Calculated properties

Within PBEsol+DMFT, rock-salt vanadium carbide is found to have a maximum dynamically screened moment of a d shell in the paramagnetic state of 0.108 μ_B, a largest instantaneous d-electron local moment of 1.723 μ_B and an effective mass enhancement of 1.184.

Within PBEsol+DMFT, MnPt$_{8}$ [#139] (+4.5% shear, axes [100] and [001]) is found to have a maximum dynamically screened moment of a d shell in the paramagnetic state of 3.956 μ_B and a largest instantaneous d-electron local moment of 4.062 μ_B.

Ba$_{2}$CaFeO$_{6}$(110) [#225] (slab thickness = 8.7 Å) was studied in PBEsol+DMFT, where its maximum dynamically screened moment of a d shell in the paramagnetic state equals 2.837 μ_B and its largest instantaneous d-electron local moment equals 3.110 μ_B.

Within PBEsol+DMFT, Pt2NiGa [I4/mmm] is found to have a maximum dynamically screened moment of a d shell in the paramagnetic state of 0.425 μ_B, a largest instantaneous d-electron local moment of 1.030 μ_B and an effective mass enhancement of 2.049.

Within PBEsol+DMFT, MgRh$_{2}$In [#123] is found to have a maximum dynamically screened moment of a d shell in the paramagnetic state of 0.041 μ_B, a largest instantaneous d-electron local moment of 1.081 μ_B and an effective mass enhancement of 1.137.

SrCu$_{3}$Ge$_{4}$O$_{12}$ [#204] ((001) plane strained biaxially by +2%, remaining dimensions unchanged) was studied in PBEsol+DMFT, where its maximum dynamically screened moment of a d shell in the paramagnetic state equals 0.900 μ_B and its largest instantaneous d-electron local moment equals 0.958 μ_B.

ScFe$_{4}$P$_{2}$(001) [#136] (slab thickness = 5.3 Å) was studied in PBEsol+DMFT, where its maximum dynamically screened moment of a d shell in the paramagnetic state equals 1.714 μ_B, its largest instantaneous d-electron local moment equals 2.289 μ_B and its effective mass enhancement equals 3.270.

WMo$_{2}$Ru$_{2}$ [#42] was studied in PBEsol+DMFT, where its maximum dynamically screened moment of a d shell in the paramagnetic state equals 0.195 μ_B, its largest instantaneous d-electron local moment equals 1.742 μ_B and its effective mass enhancement equals 1.201.

Ba$_{2}$RuPbS$_{6}$ [#123] was studied in PBEsol+DMFT, where its maximum dynamically screened moment of a d shell in the paramagnetic state equals 1.829 μ_B and its largest instantaneous d-electron local moment equals 2.252 μ_B.

A slab cut parallel to the (100) plane of SmCoGe (approximately 11 Å thick, with Si on the outermost Ge sites) was studied in PBEsol+DMFT, where its maximum dynamically screened moment of a d shell in the paramagnetic state equals 0.190 μ_B, its largest instantaneous d-electron local moment equals 1.452 μ_B and its effective mass enhancement equals 1.243.

ZrMnCu$_{4}$ [#216] was studied in PBEsol+DMFT, where its maximum dynamically screened moment of a d shell in the paramagnetic state equals 3.445 μ_B and its largest instantaneous d-electron local moment equals 3.589 μ_B.

BaCuTeO$_{6}$ [#163] was studied in PBEsol+DMFT, where its maximum dynamically screened moment of a d shell in the paramagnetic state equals 0.241 μ_B, its largest instantaneous d-electron local moment equals 0.976 μ_B and its effective mass enhancement equals 1.250.